DFT results

compound & symmetry & case & functional & remark & result \\
\hline
sodium barium molybdenum nitride (NaBaMoN3) & C2/c & - & DFT (r2SCAN) & - & mh* at 4° from [101] 0.87 mₑ; mh* at 8° from [10−1] 1.1 mₑ; b-axis hole effective mass 11 mₑ \\
joegoldsteinite (manganese thiochromite) & - & - & DFT (r2SCAN) & without LO-TO splitting & maximum zone-center phonon frequency (no LO-TO splitting) 372 1/cm \\
CuFeCr4S8 & F-43m & - & DFT (r2SCAN) & - & effective mass of electrons 2.80 mₑ \\
Ti-Pt-Al compound TiPt4Al3 & Pmma & - & DFT (r2SCAN) & - & average interband ε₂ between 800 and 2500 nm 43 \\
IrCs2ClBr5 & I4mm & - & DFT (r2SCAN) & - & atomic volume 33.9 Å³ per atom \\
ordered Hf0.25Zr0.75Se2 & R-3m & - & r2SCAN+D3(BJ) & - & ρ 5.748 g/cc; average nearest-neighbor distance ⟨dNN⟩ 2.674 Å; unit-cell edge length a 7.558 Å; cell length c 18.99 Å; average distance d_avg from Zr to the 6 nearest atoms 2.689 Å; average distance d_avg from Hf to the 6 nearest atoms 2.665 Å \\
WNbSi2C4 & P3m1 & - & MACE-MPA-0 (machine-learned potential) & - & lowest ω_opt(Γ) (< 0 if imaginary) -36.93 1/cm \\
Ba-Sr-In compound Ba2SrIn3 & Cmmm & - & DFT (r2SCAN) & - & Re εr at 633 nm wavelength -6.5; imaginary part of the dielectric function at 633 nm 17 \\
Ca2AgZn2P3 & P63/mmc & Ge substituting for P (4-fold site), 1 in 18 & r2SCAN+D3(BJ) & - & substitutional energy 1.22 eV \\
calcium nitride & P-3m1 & - & DFT (LDA) & - & atomic volume 16.5 Å³ per atom \\
ZnMnWO6 & P42nm & at 300 K & r2SCAN+U & - & cutoff frequency for 50% of the phonon heat transport in 100 nm grains 85 1/cm; cutoff frequency for 90% of the phonon heat transport in 100 nm grains 238 1/cm \\
barium gallium selenide (BaGa2Se4) & I422 & calculated at 300 K & r2SCAN+rVV10 & - & median velocity of phonons carrying heat along the best-conducting direction 1.7 km/s; τ_median of heat carriers along the axis of largest κ 11 ps \\
C2H6MgO6 & Pbca & - & r2SCAN+rVV10 & - & pressure derivative of the band gap -29.7 meV/GPa; calculated slope of Eg versus the natural logarithm of volume 1.10 eV; calculated volume deformation potential of the minimum direct band gap 1.10 eV; bulk modulus B 37.0 GPa \\
Ta-Nb-W compound Ta2NbW & P4/mmm & - & DFT (r2SCAN) & - & rigidity modulus 60.0 GPa; modulus of elasticity in tension 165 GPa; Poisson ratio (ν) 0.38; ρ 15.3 g/cc; bulk modulus B 222 GPa; AU 0.14 \\
SrCoC2O6 & P-1 & - & r2SCAN+U & - & B/G 2.85; longitudinal speed of sound 6.03 km/s; sound velocity vT (shear mode) 2.95 km/s; mean sound velocity vm 3.31 km/s; Debye characteristic temperature 435 K; minimum lattice thermal conductivity 1.3 W m⁻¹ K⁻¹ \\
ordered Cs0.5K0.25Rb0.25CaSb & I4mm & -1% axial strain in the [100] direction & r2SCAN+D4 & - & calculated VBM–CBM gap 1.93 eV \\
ordered Ba0.5Ca0.5PtGa2 & Amm2 & - & DFT (r2SCAN) & - & Re εr at 633 nm wavelength -6.1; imaginary part of the dielectric function at 633 nm 16 \\
rhombohedral NaTmS2(10-14)/cubic SrTiO3(100) heterojunction & - & - & r2SCAN+rVV10 with HSE06 band edges & 4f levels left out & valence-band offset (NaTmS2 minus SrTiO3) 1.76 eV; conduction-band offset (NaTmS2 minus SrTiO3) 1.59 eV \\
Sr5Co2F16 & Ccce & - & r2SCAN+U & - & magnetization M 0.00 μB per atom \\
Nb-Cu-Sn compound Nb12CuSn3 & Pmmm & - & DFT (r2SCAN) & - & principal EFG component Vzz at the Cu site -0.68 ×10²¹ V/m²; copper electric field gradient (EFG) asymmetry parameter 0.68; Cu quadrupolar coupling magnitude 3.64 MHz; highest NQR transition frequency for Cu 1.96 MHz \\
XeF3 & P2_1/c & - & r2SCAN+rVV10 & - & energy above the ground-state hull 3 meV atom⁻¹; atomization energy per atom 1.40 eV per atom; ρ 4.42 g/cc; DFT+SOC formation energy -0.755 eV per atom \\
Sc-Zr-Co-Ru compound ScZrCoRu & P4mm & - & DFT (r2SCAN) & - & Re εr at 633 nm wavelength 8.6; imaginary part of the dielectric function at 633 nm 18 \\
La3CuZn2 & Cmmm & - & DFT (r2SCAN) & - & atomic volume 25.6 Å³ per atom \\
barium copper oxide (Ba3Cu2O5) & Immm & calculated at 300 K & DFT (r2SCAN) & - & cutoff frequency for 50% of the phonon heat transport in 100 nm grains 76 1/cm; cutoff frequency for 90% of the phonon heat transport in 100 nm grains 242 1/cm \\